{"formula": "SnIrRhLaP", "sg": "P4/nmm, no. 129", "xc": "r2SCAN", "interband part of Im ε(ω) at a photon energy of 0.5 eV": 25, "interband part of Im ε(ω) at a photon energy of 0.75 eV": 21, "interband part of Im ε(ω) at a photon energy of 1 eV": 25, "interband part of Im ε(ω) at a photon energy of 1.25 eV": 26, "interband part of Im ε(ω) at a photon energy of 1.5 eV": 19, "interband part of Im ε(ω) at a photon energy of 2 eV": 19}